{"compound": "F5 Ge1 Li1", "space_group": "C2/c, monoclinic", "method": "r2SCAN", "volume [Å3/atom]": 12}
{"compound": "Br6 Cd1 Ge1 K2", "space_group": "R3, rhombohedral", "method": "HSE06", "calculated min. direct gap [eV]": 3.10, "calculated band gap with SOC [eV]": 2.44}